ThRhSi [P63/mmc, hexagonal] by DFT (r2SCAN) → cell volume (Z = 2) 124.3 Å³
KCaSb [Pnma, orthorhombic] by r2SCANh → cell volume 433.3 Å³, number of atoms in the cell 12, volume per atom 36.11 Å³
BiSb2Te3 [P3m1, trigonal] by PBE+D3(BJ) → cell volume (12 atoms) 383.7 Å³, volume per atom 31.97 Å³
MoRu [C2, monoclinic] by PET-OMat-S (machine-learned potential) → cell volume 177.6 Å³, number of atoms in the cell 12
SrSbO3 [C2/m, monoclinic] by SevenNet-l3i5 (machine-learned potential) → cell volume 295.6 Å³, number of formula units Z 4, volume per atom 14.78 Å³
Sc2O3 [P6/mmm, hexagonal] by DFT (PBEsol) → cell volume (5 atoms) 72.81 Å³
γ-Ca2GeO4 by r2SCAN+rVV10 → cell volume 399.8 Å³, number of formula units Z 4
LuSbO4 [P2/c] by DFT (r2SCAN) → cell volume (12 atoms) 149.2 Å³